First-principles data

crystal  symmetry  method  remark  result
marcasite-type FeSe2  Pnnm  DFT-r2SCAN  -  volume of the conventional unit cell (6 atoms) 98.70 Å³; volume per atom 16.45 Å³
Ir6Ho2B  Fm-3m, cubic  DFT-r2SCAN  -  volume of the conventional unit cell 545.8 Å³; number of atoms in the cell 36
ZnMgSSe  Pm, monoclinic  DFT-HSE06  -  volume of the conventional unit cell (8 atoms) 183.3 Å³
CaSrGe4O10  P1, triclinic  DFT-PBEsol  -  volume of the conventional unit cell 187.9 Å³; number of formula units Z 1
BiSr4O7  P21, monoclinic  DFT-r2SCAN  -  volume of the conventional unit cell (24 atoms) 387.8 Å³
Sn2Mg5O7  C2/m, monoclinic  DFT-PBEsol  -  volume of the conventional unit cell (28 atoms) 345.7 Å³; volume per atom 12.35 Å³
HgMgTe2  P-4m2, tetragonal  r2SCAN+rVV10  -  volume of the conventional unit cell 136.1 Å³; number of formula units Z 1
C20H12As4S4  C2/c, monoclinic  r2SCAN+D3(BJ)  -  volume of the conventional unit cell (Z = 4) 2172 Å³
Y6Ge2BiSe3  C2/m, monoclinic  r2SCAN+rVV10  -  volume of the conventional unit cell (Z = 2) 617.5 Å³
UCs3S4  Cmmm, orthorhombic  r2SCAN+rVV10  -  volume of the conventional unit cell 554.4 Å³; number of formula units Z 2
Li3BS3  Pnma, orthorhombic  HSE06+D3  -  volume of the conventional unit cell 465.6 Å³; number of formula units Z 4
AgRbS  P63/mmc, hexagonal  vdW-DF3-opt2  -  volume of the conventional unit cell 159.3 Å³; number of atoms in the cell 6
PbBaSeTe  R3m, rhombohedral  DFT-PBEsol  -  volume of the conventional unit cell (hexagonal axes) 415.7 Å³; number of atoms in the cell 12; volume per atom 34.64 Å³
SnSiO4  Pmn21  rigid-ion Morse (force field)  -  volume of the conventional unit cell 121.5 Å³; number of formula units Z 2
Bi2Si2O7  C2/m, monoclinic  optB88-vdW  -  volume of the conventional unit cell (22 atoms) 315.7 Å³
Cu3Ag2Co  P3m1, trigonal  MACE-MPA-0 (machine-learned potential)  -  volume of the conventional unit cell 84.50 Å³; number of formula units Z 1
ordered SnSe0.25S0.75  Pm-3m, cubic  DFT-PBEsol  -  volume of the conventional unit cell (8 atoms) 194.3 Å³
CdNa2Cl4  I-42d, tetragonal  DFT-r2SCAN  -  volume of the conventional unit cell (Z = 4) 717.4 Å³; volume per atom 25.62 Å³
Sn2AuAg2  P3m1, trigonal  SOGGA  -  volume of the conventional unit cell 105.1 Å³; number of atoms in the cell 5
maricite MnNaPO4  -  r2SCAN+U  -  volume of the conventional unit cell 319.8 Å³; number of formula units Z 4
beta-LaSc3(BO3)4  R32  DFT-r2SCAN  -  volume of the conventional unit cell (hexagonal axes, Z = 3) 667.2 Å³
W2Al2O7  C2/m, monoclinic  PET-OMat-S (machine-learned potential)  doubtful: it relaxed to a cell whose proportions differ from the given one's by over 8%  volume of the conventional unit cell 263.4 Å³; number of atoms in the cell 22
NiZrSb  Pnma, orthorhombic  DFT-r2SCAN  -  volume of the conventional unit cell (Z = 4) 213.6 Å³
ZnCa2O3  Cmc21, orthorhombic  DFT-r2SCAN  -  volume of the conventional unit cell 352.1 Å³; number of atoms in the cell 24; volume per atom 14.67 Å³
ordered SnSe1.25S0.75  Pm, monoclinic  vdW-DF2  -  volume of the conventional unit cell 342.4 Å³; number of atoms in the cell 12
Rb2Be2O3  P21/c  DFT-r2SCAN  -  volume of the conventional unit cell (Z = 2) 251.0 Å³
PdRh  R-3m, rhombohedral  DFT-PBEsol  -  volume of the conventional unit cell (hexagonal axes, 12 atoms) 168.7 Å³
Hf2GeO6  P-3m1, trigonal  DFT-r2SCAN  -  volume of the conventional unit cell (Z = 1) 91.01 Å³; volume per atom 10.11 Å³
BiMg2AsP2  P1, triclinic  DFT-PBEsol  -  volume of the conventional unit cell (Z = 1) 141.9 Å³; volume per atom 23.65 Å³
Zn3NiLu3Ge2  P-62m, hexagonal  DFT-r2SCAN  -  volume of the conventional unit cell (9 atoms) 159.9 Å³; volume per atom 17.77 Å³
PuBO3  P21/m, monoclinic  DFT-r2SCAN  -  volume of the conventional unit cell (10 atoms) 121.6 Å³
ordered Hf0.25Ti0.75  Pmmm, orthorhombic  PET-MAD-S 1.6 (machine-learned potential)  -  volume of the conventional unit cell 75.43 Å³; number of atoms in the cell 4